DFT results

Pt8Pd2ZnHg [I4/mmm]
functional: r²SCAN
lowest Γ-point phonon frequency excluding acoustic modes (imaginary reported as negative): 42.69 cm⁻¹

Gd2CBr [P63/mmc]
functional: r²SCAN
interband imaginary permittivity ε″ at 3 eV: 7.9
interband imaginary permittivity ε″ at 5 eV: 5.1